Computed values

When orthorhombic Sr<sub>2</sub>Ru<sub>4</sub>Si<sub>2</sub>AsP (space group #38) is calculated with rev-vdW-DF2, the cell volume is 366.9 Å³, the number of formula units Z is 2 and the volume per atom is 18.35 Å³.